Calculated properties

| Compound | Space group | Functional | Remark | Result |
|---|---|---|---|---|
| Ti2SO2 | C2 | HSE06 | - | cell volume (20 atoms) 260.0 Å³; volume per atom 13.00 Å³ |
| Pd₅Ag₂Bi | #139 | r2SCAN | - | conventional cell volume (Z = 2) 265.1 Å³ |
| silver (Ag) | #63 | EAM (force field) | - | conventional cell volume (4 atoms) 68.85 Å³ |
| tridymite-type aluminum phosphate | #186 | r²SCAN+U | - | cell volume 210.1 Å³; number of formula units Z 2 |
| GaAl₅As₆ | #8 | r2SCAN | - | unit cell volume (24 atoms) 548.4 Å³; volume per atom 22.85 Å³ |
| lanthanum lutetium oxide (LaLuO₃) | #156 | r2SCAN | - | unit cell volume (Z = 1) 73.02 Å³; volume per atom 14.60 Å³ |
| Hf₂S₂SeTe | #156 | r²SCAN+rVV10 | - | conventional cell volume 150.5 Å³; number of formula units Z 1 |
| Sr₆PdPt | #225 | PBE | - | unit cell volume 1757 Å³; number of atoms in the cell 32; volume per atom 54.90 Å³ |
| Mg₃Sc₄Rh | #123 | PBEsol | - | volume of the conventional unit cell 169.1 Å³; number of formula units Z 1 |
| Mg₅CdTeS₂Se₃ | #25 | HSE06 | - | unit cell volume 250.5 Å³; number of formula units Z 1 |
| Pu₂SbP | #123 | r2SCAN | - | unit cell volume 109.9 Å³; number of formula units Z 1 |
| SrPdMnGe2 | I-4m2 | LDA | - | unit cell volume (10 atoms) 181.9 Å³ |
| ZrAuGe₂ | #139 | r2SCAN | - | cell volume (16 atoms) 289.9 Å³ |
| Nb₃VGa₂C₂ | #156 | r2SCAN | - | volume of the unit cell (8 atoms) 110.6 Å³ |
| Zr₂MnIn | #123 | PET-OMat-S (machine-learned potential) | - | volume of the conventional unit cell 77.44 Å³; number of formula units Z 1; volume per atom 19.36 Å³ |
| CsKNa₂Te₂ | #164 | r2SCAN | - | conventional cell volume 226.3 Å³; number of atoms in the cell 6 |
| NiAuIn₄ | #123 | WC | - | unit cell volume (Z = 1) 129.2 Å³ |
| NbAsO5 | P4/nmm | PET-MAD-S 1.6 (machine-learned potential) | - | cell volume 182.6 Å³; number of formula units Z 2; volume per atom 13.04 Å³ |
| Cu₆Zn₂Ge | #63 | r2SCAN | - | volume of the unit cell 443.2 Å³; number of atoms in the cell 36 |
| rhombohedral antimony selenide | - | r²SCAN+rVV10 | - | unit cell volume (hexagonal axes, 15 atoms) 407.7 Å³ |
| Ta₂CrIr | #123 | PBEsol | - | unit cell volume (4 atoms) 60.43 Å³; volume per atom 15.11 Å³ |
| Zn₂NI | #62 | r2SCAN | - | conventional cell volume 317.1 Å³; number of formula units Z 4 |
| Ba2IrO4 | P4/mmm | r2SCAN | - | cell volume V 133.6 Å³; number of formula units Z 1 |
| BaSrAu₆Ga₄ | #191 | r2SCAN | - | conventional cell volume 253.7 Å³; number of atoms in the cell 12 |
| Mg2GeHgO4 | R3m | SevenNet-l3i5 (machine-learned potential) | doubtful: it relaxed to a cell whose proportions differ from the given one's by over 8% | unit-cell volume (hexagonal axes, Z = 3) 313.0 Å³; volume per atom 13.04 Å³ |
| AsS₃ | #5 | r²SCAN+D4 | - | unit cell volume 844.5 Å³; number of atoms in the cell 32; volume per atom 26.39 Å³ |
| Ca₂ZnNi₂ | #71 | HSE06 | - | unit cell volume (10 atoms) 194.3 Å³; volume per atom 19.43 Å³ |
| LiIn | Fd-3m | r2SCAN | - | volume of the conventional unit cell (Z = 8) 318.7 Å³ |
| ZnCo2O4 | Fd-3m | PBE0 | - | volume of the conventional unit cell 521.9 Å³; number of atoms in the cell 56 |
| Y₆MnBi₂ | #189 | r2SCAN | - | volume of the conventional unit cell 263.2 Å³; number of atoms in the cell 9 |
| PN₂F₅ | #71 | rev-vdW-DF2 | doubtful: two programs disagree under rev-vdW-DF2 | unit-cell volume 232.1 Å³; number of formula units Z 2 |
| Cr₃CAs | #63 | r2SCAN | - | cell volume (20 atoms) 251.6 Å³; volume per atom 12.58 Å³ |